Task: estimate the DFT (r2SCAN) result for TaMn2Fe5 (space group I4/mmm).
Answer: quadrupole coupling size (Mn) 14.4 MHz and highest NQR line (Mn) 4.33 MHz